Simulation summary

crystal & space group & functional & result \\
\hline
ScCo6Ga5 & Cmmm & r2SCAN & Vzz at the Sc nucleus -0.06 ×10²¹ V/m²; Sc-site field-gradient asymmetry parameter 0.70; magnitude of the Sc quadrupole coupling constant 0.333 MHz; highest Sc NQR frequency 0.068 MHz \\
CaPdAs & I41md & r2SCAN & Vzz at the Ca nucleus -0.43 ×10²¹ V/m²; Ca-site field-gradient asymmetry parameter 0.95; magnitude of the Ca quadrupole coupling constant 0.419 MHz; highest Ca NQR frequency 0.081 MHz; Vzz at the As nucleus -2.78 ×10²¹ V/m²; As-site field-gradient asymmetry parameter 0.71 \\
ZnEuSi & P6₃/mmc & r2SCAN & Vzz at the Eu nucleus -1.07 ×10²¹ V/m²; Eu-site field-gradient asymmetry parameter 0.00; magnitude of the Eu quadrupole coupling constant 23.3 MHz; highest Eu NQR frequency 7.00 MHz; Vzz at the Zn nucleus 8.90 ×10²¹ V/m²; Zn-site field-gradient asymmetry parameter 0.00 \\
In₂Zn₉Y₃ & Immm & r2SCAN & Vzz at the In nucleus -7.36 ×10²¹ V/m²; In-site field-gradient asymmetry parameter 0.69; magnitude of the In quadrupole coupling constant 137 MHz; highest In NQR frequency 22.0 MHz \\
NdRbTe₄ & P4/nbm & r2SCAN+rVV10 & Vzz at the Rb nucleus -1.54 ×10²¹ V/m²; Rb-site field-gradient asymmetry parameter 0.00; magnitude of the Rb quadrupole coupling constant 4.96 MHz; highest Rb NQR frequency 2.48 MHz; Vzz at the Te nucleus 72.6 ×10²¹ V/m²; Te-site field-gradient asymmetry parameter 0.15 \\
LaBaTe₂ & P6₃/mmc & r2SCAN+rVV10 & Vzz at the Ba nucleus -4.33 ×10²¹ V/m²; Ba-site field-gradient asymmetry parameter 0.00; magnitude of the Ba quadrupole coupling constant 24.7 MHz; highest Ba NQR frequency 12.3 MHz; Vzz at the La nucleus 0.42 ×10²¹ V/m²; La-site field-gradient asymmetry parameter 0.00 \\
T-phase FeBiO₃ & - & r2SCAN+U & Vzz at the Bi nucleus -23.3 ×10²¹ V/m²; Bi-site field-gradient asymmetry parameter 0.00; magnitude of the Bi quadrupole coupling constant 238 MHz; highest Bi NQR frequency 39.6 MHz; Vzz at the Fe nucleus -4.23 ×10²¹ V/m²; Fe-site field-gradient asymmetry parameter 0.00 \\
MgScY & Cmcm & r2SCAN & Vzz at the Y nucleus 1.51 ×10²¹ V/m²; Y-site field-gradient asymmetry parameter 0.44; Vzz at the Sc nucleus 0.32 ×10²¹ V/m²; Sc-site field-gradient asymmetry parameter 0.74; magnitude of the Sc quadrupole coupling constant 1.70 MHz; highest Sc NQR frequency 0.343 MHz \\
Pd₆CoV & P4/mmm & r2SCAN & Vzz at the V nucleus 0.85 ×10²¹ V/m²; V-site field-gradient asymmetry parameter 0.00; magnitude of the V quadrupole coupling constant 1.06 MHz; highest V NQR frequency 0.228 MHz; Vzz at the Co nucleus -4.72 ×10²¹ V/m²; Co-site field-gradient asymmetry parameter 0.00 \\
C₈H₅CoKO₅ & C2/c & r2SCAN+rVV10 & Vzz at the K nucleus -2.97 ×10²¹ V/m²; K-site field-gradient asymmetry parameter 0.60; magnitude of the K quadrupole coupling constant 4.33 MHz; highest K NQR frequency 2.29 MHz \\
LaScMg6 & P4/mmm & r2SCAN & Vzz at the La nucleus -3.62 ×10²¹ V/m²; La-site field-gradient asymmetry parameter 0.00; magnitude of the La quadrupole coupling constant 18.0 MHz; highest La NQR frequency 3.86 MHz; Vzz at the Sc nucleus -2.50 ×10²¹ V/m²; Sc-site field-gradient asymmetry parameter 0.00 \\
Al₃Co₂Y & Cmcm & r2SCAN & Vzz at the Y nucleus -7.03 ×10²¹ V/m²; Y-site field-gradient asymmetry parameter 0.10; Vzz at the Co nucleus -3.65 ×10²¹ V/m²; Co-site field-gradient asymmetry parameter 0.63; magnitude of the Co quadrupole coupling constant 37.1 MHz; highest Co NQR frequency 7.61 MHz \\
NaWSbO6 & Imma & r2SCAN & Vzz at the Na nucleus 1.89 ×10²¹ V/m²; Na-site field-gradient asymmetry parameter 0.34; magnitude of the Na quadrupole coupling constant 4.74 MHz; highest Na NQR frequency 2.42 MHz; Vzz at the W nucleus -9.39 ×10²¹ V/m²; W-site field-gradient asymmetry parameter 0.86 \\
Sc2ZrNiCu2Ga3 & Amm2 & r2SCAN & Vzz at the Sc nucleus -1.57 ×10²¹ V/m²; Sc-site field-gradient asymmetry parameter 0.06; magnitude of the Sc quadrupole coupling constant 8.34 MHz; highest Sc NQR frequency 1.79 MHz; Vzz at the Zr nucleus 2.59 ×10²¹ V/m²; Zr-site field-gradient asymmetry parameter 0.61 \\
ZrCe₂Sr₃N₆ & C2/m & r2SCAN & Vzz at the Ce nucleus 18.6 ×10²¹ V/m²; Ce-site field-gradient asymmetry parameter 0.01; Vzz at the Zr nucleus 3.36 ×10²¹ V/m²; Zr-site field-gradient asymmetry parameter 0.05; magnitude of the Zr quadrupole coupling constant 14.3 MHz; highest Zr NQR frequency 4.29 MHz \\
ordered Hf₀.₅Zr₀.₅Pd & Pmc2₁ & r2SCAN & Vzz at the Hf nucleus 14.9 ×10²¹ V/m²; Hf-site field-gradient asymmetry parameter 0.98; magnitude of the Hf quadrupole coupling constant 1210 MHz; highest Hf NQR frequency 233 MHz; Vzz at the Zr nucleus 6.68 ×10²¹ V/m²; Zr-site field-gradient asymmetry parameter 0.66 \\
YRbF₄ & Cmcm & r2SCAN & Vzz at the Rb nucleus 4.28 ×10²¹ V/m²; Rb-site field-gradient asymmetry parameter 0.30; magnitude of the Rb quadrupole coupling constant 13.8 MHz; highest Rb NQR frequency 7.01 MHz; Vzz at the Y nucleus -8.12 ×10²¹ V/m²; Y-site field-gradient asymmetry parameter 0.12 \\
NaLi2TiCl6 & P1 & r2SCAN+U & Vzz at the Na nucleus 0.118 ×10²¹ V/m²; Na-site field-gradient asymmetry parameter 0.76; magnitude of the Na quadrupole coupling constant 0.298 MHz; highest Na NQR frequency 0.163 MHz; Vzz at the Ti nucleus 8.82 ×10²¹ V/m²; Ti-site field-gradient asymmetry parameter 0.09 \\
hillite (Ca₂Zn(PO₄)₂·2H₂O) & - & r2SCAN & Vzz at the Ca nucleus 2.13 ×10²¹ V/m²; Ca-site field-gradient asymmetry parameter 0.75; magnitude of the Ca quadrupole coupling constant 2.10 MHz; highest Ca NQR frequency 0.423 MHz; Vzz at the Zn nucleus -5.71 ×10²¹ V/m²; Zn-site field-gradient asymmetry parameter 0.36 \\
PbRbAsCl₆ & P312 & r2SCAN+rVV10 & Vzz at the As nucleus 0.25 ×10²¹ V/m²; As-site field-gradient asymmetry parameter 0.00; magnitude of the As quadrupole coupling constant 1.91 MHz; highest As NQR frequency 0.954 MHz; Vzz at the Cl nucleus 11.7 ×10²¹ V/m²; Cl-site field-gradient asymmetry parameter 0.61 \\
Ba₂AgP₂O₈ & C2/m & r2SCAN & Vzz at the P nucleus -1.91 ×10²¹ V/m²; P-site field-gradient asymmetry parameter 0.93 \\
Y₈As₃PS₄ & R3̄m & r2SCAN & Vzz at the As nucleus 1.51 ×10²¹ V/m²; As-site field-gradient asymmetry parameter 0.27; magnitude of the As quadrupole coupling constant 11.4 MHz; highest As NQR frequency 5.75 MHz; Vzz at the P nucleus 0.72 ×10²¹ V/m²; P-site field-gradient asymmetry parameter 0.00 \\
PdPt2Cu5 & I4/mmm & r2SCAN & Vzz at the Pd nucleus 1.69 ×10²¹ V/m²; Pd-site field-gradient asymmetry parameter 0.00; magnitude of the Pd quadrupole coupling constant 26.9 MHz; highest Pd NQR frequency 8.08 MHz \\
Cr₅WV₄ & P4/mmm & r2SCAN & Vzz at the W nucleus 1.26 ×10²¹ V/m²; W-site field-gradient asymmetry parameter 0.00 \\